When MgCu2-type CePt2 is calculated with RPBE, the cell volume (Z = 8) is 479.5 Å³ and the volume per atom is 19.98 Å³. We ran vdW-DF3-opt2 on MgBr2 (P-3m1) and found that its cell volume (Z = 1) is 79.05 Å³. We ran r²SCAN on Ti3Cu4Ga2 (C2/m, monoclinic) and found that its cell volume (18 atoms) is 250.0 Å³. When Ba3Sb2 (P-3m1, trigonal) is calculated with r²SCAN, the cell volume (Z = 1) is 224.5 Å³ and the volume per atom is 44.91 Å³. We ran PET-MAD-S 1.6 (machine-learned potential) on SnCN2H5IBr2 (Pm, monoclinic) and found that its cell volume (12 atoms) is 236.1 Å³ and its volume per atom is 19.68 Å³. When In2NP (P3m1, trigonal) is calculated with GGA-PBEsol, the cell volume (Z = 1) is 80.53 Å³. We ran r²SCANh on marcasite-type RuAs2 (Pnnm) and found that its cell volume (6 atoms) is 99.90 Å³. When PbF4 (R3m, rhombohedral) is calculated with r²SCAN, the cell volume (hexagonal axes, Z = 3) is 204.0 Å³ and the volume per atom is 13.60 Å³.